Simulation summary

## MgAg2GeSe4 [#40]
HSE06 results
conventional cell volume (Z = 4): 833.7 Å³
volume per atom: 26.05 Å³

## Mo2SSe3 [#164]
PBE+D3(BJ) results
conventional cell volume (12 atoms): 229.2 Å³